Q: What does DD-r2SCANH with spin-orbit coupling give for BaCO3 (space group #189)?
A: The smallest vertical gap relative to the band gap E_g, both from DD-r2SCANH is 0.06 eV.